DFT results

V₂PdZn [P4/mmm], double counting: fixed, bands: pbesol, kelvin: 600 | PBEsol+DMFT at 600 K with a fixed double counting | magnetic ions' share of the states at the poorer edge of the gap by DMFT, taken as 0 if there is no gap or a wide band sets it: 0.00 %
YSi₈O [R-3m], temperature: 300 | Boltzmann equation in r2SCAN | mean lattice thermal conductivity at 300 K by the Boltzmann equation in r2SCAN: 32.09 W/(m K) | lattice thermal conductivity in r2SCAN at 300 K in the worst direction: 14.33 W/(m K) | ratio of the lattice thermal conductivity in r2SCAN at 300 K in the best direction to that in the worst: 2.9 | mean width of the phonons, as a share of their frequency, in r2SCAN at 300 K: 0.6 % | share of the lattice thermal conductivity that is tunnelling between modes at 300 K by the Boltzmann equation in r2SCAN: 1.37 %
La₂Hf₂O₅Se₂ [I4/mmm], at a temperature of 300 K | r2SCAN meta-GGA | lattice thermal conductivity (a): 10 W/(m K) | lattice thermal conductivity (b): 10 W/(m K) | lattice thermal conductivity (c): 3.4 W/(m K)
Li₃USn₂Te₆ [C2/m] | HSE06 hybrid DFT | computed band gap: 0.00 eV
tetragonal NbIr(110) on a cubic LaAlO₃(110) substrate | r2SCAN+rVV10 | shortest distance across: 1.93 Å | interface dipole: 0.75 eV
SrSnNbN₃ [Pna2₁] | r2SCAN meta-GGA | computed least direct gap: 1.93 eV
BiInSnCl₆ [P-31c] | r2SCAN+rVV10 | quadrupole coupling size (Cl): 16.0 MHz | highest NQR line (Cl): 8.74 MHz
BaIr₂Al₉ [P6/mmm], isolated Ru impurity | r2SCAN meta-GGA (remark: it replaces Ir; with a chemical potential of -3.04 eV for the replaced atom) | heat of solution from its element: -2.27 eV